| Compound | Symmetry | System | Method | Result |
|---|---|---|---|---|
| tetragonal Ca<sub>2</sub>CuInO<sub>3</sub>S | P4/nmm, #129 | - | HSE06 | D<sub>calc</sub> 4.613 g cm⁻³; mean distance to the closest neighbouring atom 2.212 Å; cell parameter a 4.042 Å; c 14.92 Å; average distance from the Ca site to the atoms in its nearest-neighbour shell 2.384 Å |
| tetragonal Pt<sub>5</sub>AlSi | P4/mmm, #123 | - | PBEsol | lowest optical phonon frequency at Γ (imaginary shown as negative) 71.24 cm⁻¹ |
| Y2CuAg | P4/mmm | - | r²SCAN | mean net atomic charge of Y from Bader analysis 1.55 e; mean net atomic charge of Cu from Bader analysis -1.47 e; mean net atomic charge of Ag from Bader analysis -1.63 e |
| La4NiGa3 | Pmm2 | - | r²SCAN | reflectivity at 450 nm 54 %; reflectivity at 550 nm 57 %; reflectivity at 633 nm 57 %; reflectivity at 650 nm 57 % |
| Bi3SbO7 | P-1 | Bi vacancy, site 2i at 0.26 0.54 0.37, in the growth that favours it most | r2SCAN with HSE06 band edges | ΔE<sub>f</sub>(q = -3) with the Fermi energy at the VBM 6.57 eV |
| monoclinic PbNpBO<sub>6</sub> | C2, #5 | - | r2SCAN shifted to the HSE06 gap | RI (589 nm, ⊥ bc plane) 2.37; refractive index for 589 nm light polarised parallel to the c-axis 2.48; b-axis refractive index at 589 nm 2.85 |
| tetragonal KIn<sub>4</sub> | I4/mmm, #139 | - | r²SCAN | elastic shear modulus 14.5 GPa; Young's modulus E 37.8 GPa; Poisson's ratio 0.30; D<sub>calc</sub> 5.53 g cm⁻³; bulk modulus B 31.8 GPa; universal elastic anisotropy index 0.33 |
| Cu2MgSiSe4 | I-42m | at 300 K | r²SCAN | median free path of the heat carriers 120 nm; median group velocity of heat-carrying phonons 2.3 km/s; median phonon scattering time for heat-carrying modes 45 ps |